Computed values

[r²SCAN] Sr₅V₃O₁₂F(0001) in P6₃/m, top layer a half-occupied layer of Sr, then 3 O: outer atoms move out from slab middle (Sr) = -0.34 Å
[r²SCAN] Ni₃Pt₅(104) in P4/mmm, top layer Ni₃Pt₅, then Ni₃Pt₅: outer atoms move out from slab middle (Pt) = -0.01 Å, outer atoms move out from slab middle (Ni) = -0.01 Å